First-principles data

## MgHgS2 (Cm), -2% biaxial strain in the (001) plane
PET-OMat-S (machine-learned potential) results
energy relative to the unstrained structure: 3.923 meV/atom
mean in-plane stress σ_∥ (positive = tensile): -1.286 GPa

## Ag2CdGeSe3Te (Cm), -1% uniaxial strain along [100]
r²SCAN results
energy relative to the unstrained structure: 0.403 meV/atom
axial stress under uniaxial loading (tensile positive): -0.451 GPa

## monoclinic NaHSe (P2_1/m, No. 11), +0.75% [001]/[010] shear strain
PET-OMAD-S (machine-learned potential) results
energy relative to the unstrained structure: 0.025 meV/atom
shear stress component: 0.015 GPa

## rock-salt SnTe (Fm-3m), +0.5% uniaxial strain along [111]
TM results
energy relative to the unstrained structure: 0.016 meV/atom
axial stress under uniaxial loading (tensile positive): 0.185 GPa

## tetragonal Al2GeS (I-42d, No. 122), -0.5% (110) biaxial strain
r²SCAN results
energy relative to the unstrained structure: 0.514 meV/atom
mean in-plane stress σ_∥ (positive = tensile): -0.756 GPa

## rhombohedral H3SBr (R3m, No. 160), +1.5% strain applied along the [1-100] axis
r2SCAN+D3(BJ) results
remark: doubtful: it relaxed to a cell whose proportions differ from the given one's by over 8%
energy relative to the unstrained structure: 0.249 meV/atom
axial stress under uniaxial loading (tensile positive): 0.360 GPa

## cubic ordered Sr0.25Ca0.75O (Pm-3m, No. 221), +1% (001) biaxial strain
vdW-DF-C09 results
energy relative to the unstrained structure: 2.119 meV/atom
mean in-plane stress σ_∥ (positive = tensile): 2.302 GPa

## monoclinic Ir2SbAsSe2 (P2_1, No. 4), -1.5% strain applied along the [001] axis
r²SCAN results
energy relative to the unstrained structure: 3.942 meV/atom
axial stress under uniaxial loading (tensile positive): -4.489 GPa

## LiNbO2 (P63/mmc), +2.4% biaxial strain in the (11-20) plane
GGA-PBEsol results
energy relative to the unstrained structure: 10.78 meV/atom
mean in-plane stress σ_∥ (positive = tensile): 7.783 GPa

## tetragonal Sr2IrH5 (I4mm, No. 107), +2.4% strain applied along the [001] axis
LDA results
energy relative to the unstrained structure: 2.075 meV/atom
axial stress under uniaxial loading (tensile positive): 2.129 GPa

## trigonal HfPtS4 (P-3m1, No. 164), biaxially strained by +2% in the (0001) plane, cell otherwise fixed
SevenNet-0+D3(BJ) (machine-learned potential) results
energy relative to the unstrained structure: 8.053 meV/atom
mean in-plane stress σ_∥ (positive = tensile): 3.260 GPa

## tetragonal Ga2Se2Te (I4_1md, No. 109), +1% (100) biaxial strain
MACE-MPA-0 (machine-learned potential) results
energy relative to the unstrained structure: 0.998 meV/atom
mean in-plane stress σ_∥ (positive = tensile): 0.526 GPa

## HgPtCl6 (C2/m), -3% uniaxial strain along [001]
rVV10 results
energy relative to the unstrained structure: 1.956 meV/atom
axial stress under uniaxial loading (tensile positive): -0.848 GPa

## orthorhombic CsPbBr3 (Cmcm, No. 63), -1% strain applied along the [100] axis
N12 results
energy relative to the unstrained structure: 0.337 meV/atom
axial stress under uniaxial loading (tensile positive): -0.212 GPa

## IrN2 (P21/c), +1.5% uniaxial strain along [100], other dimensions held
PET-OMat-S (machine-learned potential) results
energy relative to the unstrained structure: 4.639 meV/atom
axial stress under uniaxial loading (tensile positive): 10.35 GPa

## orthorhombic Cs2PdS2 (Cmc2_1, No. 36), -1.2% (100) biaxial strain
r²SCAN results
energy relative to the unstrained structure: 2.119 meV/atom
mean in-plane stress σ_∥ (positive = tensile): -0.865 GPa